Calculated properties

PET-MAD, harmonic (on a structure that the potential relaxed and DFT didn't) run on lithium metaborate (LiBO2) in I-42d finished: upper-to-lower edge frequency ratio of the lowest phonon band gap (machine-learning potential, 1 if no gap) = 1, zero-point energy from a machine-learned potential = 112.9 meV/atom, S_vib (298 K, MLIP) = 35.2 J/(mol K), harmonic phonon heat capacity at 298 K calculated with a machine-learned potential = 53.6 J/(mol K) [measured: LiBO2 (P21/c): standard entropy = 51.71 J/(mol K) (298.15 K), heat capacity = 59.8 J/(mol K) (298.15 K)]
PBEsol, quasi-harmonic to first order, at constant pressure run on neodymium rhenium silicide (NdRe6Si2) in I4/mmm finished: constant-pressure heat capacity at 300 K calculated with PBEsol = 211.5 J/(mol K)
PBEsol run on CsCl-type CaPd in Pm-3m finished: linear CTE α_avg (300 K) = 18.05 ppm/K, mean Gruneisen parameter ⟨γ⟩ (300 K) = 1.773, Cp (300 K) = 50.02 J/(mol K), entropy S at T = 298.15 K = 83.82 J/(mol K)
a learned potential, quasi-harmonic to first order, at constant pressure, on a structure that the potential relaxed and DFT didn't run on Cu2Ge3As4 in I-4m2 finished: heat capacity at constant pressure at 300 K by a learned potential = 210.6 J/(mol K)
PBEsol, harmonic run on copper beryllium indium telluride (CuBe2InTe4) in I-4 finished: PBEsol ω_upper/ω_lower of the first phonon gap (1 if gapless) = 1.05, phonon zero-point energy (ZPE) with the PBEsol functional = 36.4 meV/atom, PBEsol vibrational entropy S_vib at 298 K = 278.4 J/(mol K)
PET-OMAD-S (machine-learned potential) run on B2 HfRu in Pm-3m finished: linear CTE α_avg (300 K) = 6.742 ppm/K, mean Gruneisen parameter ⟨γ⟩ (300 K) = 1.661, Cp (300 K) = 47.98 J/(mol K), entropy S at T = 298.15 K = 67.98 J/(mol K)
PBEsol run on HfCu2In in Fm-3m finished: minimum optical phonon frequency ω_min at the Γ point (imaginary modes negative) = 138.9 cm^-1, linear CTE α_avg (300 K) = 11.63 ppm/K, mean Gruneisen parameter ⟨γ⟩ (300 K) = 1.913, Cp (300 K) = 99.04 J/(mol K), entropy S at T = 298.15 K = 155.08 J/(mol K)
PBEsol, harmonic run on hafnium iridium germanide (HfIrGe) in Pnma, element: Ge finished: PBEsol first phonon gap edge ratio (upper/lower, 1 if gapless) = 1.28, phonon zero-point energy (ZPE) with the PBEsol functional = 27.7 meV/atom, PBEsol vibrational entropy S_vib at 298 K = 110.1 J/(mol K), average Ge vibrational frequency (PBEsol) = 217 cm^-1, mean force constant of Ge (PBEsol) = 218 N/m, single-axis r.m.s. vibration amplitude of germanium at 0 K calculated with the PBEsol functional = 0.036 Å
self-consistent phonons (a learned potential corrected by r2SCAN+rVV10, on DFT's structure as the potential relaxed it when warm) run on NaPrCl4 in P3, temperature: 300 finished: vibrational free energy F_vib at T = 300 K (SCPH, r²SCAN-corrected ML potential) = -26.4 meV/atom, vibrational entropy at 300 K from SCPH with an r2SCAN-corrected machine-learning potential = 207.6 J/(mol K), minimum T with no imaginary phonon modes (SCPH + r²SCAN-corrected MLIP) = 0.0 K, σ^A (300 K, SCPH, r2SCAN-corrected MLIP, no zero-point motion) = 0.26
PBEsol+DMFT at 600 K run on lanthanum palladium oxide (LaPd2O4) in I41/a, double counting: following, kelvin: 600 finished: spectral weight on magnetic ions normalised to the total at the poorer edge of the DMFT energy gap, assigned 0 if there is no gap or a broad band sets it = 0.0 %, electronic heat capacity coefficient by DMFT = 3.50 mJ/(mol K²)
PBEsol, harmonic run on L21 LaCu2In finished: PBEsol first phonon gap edge ratio (upper/lower, 1 if gapless) = 1.21, phonon zero-point energy (ZPE) with the PBEsol functional = 18.7 meV/atom, PBEsol vibrational entropy S_vib at 298 K = 181.6 J/(mol K), harmonic lattice specific heat at 298 K computed with the PBEsol functional = 97.6 J/(mol K)
PBEsol, harmonic run on half-Heusler MgAuSn in F-43m finished: PBEsol first phonon gap edge ratio (upper/lower, 1 if gapless) = 1.07, phonon zero-point energy (ZPE) with the PBEsol functional = 25.3 meV/atom, PBEsol vibrational entropy S_vib at 298 K = 117.9 J/(mol K)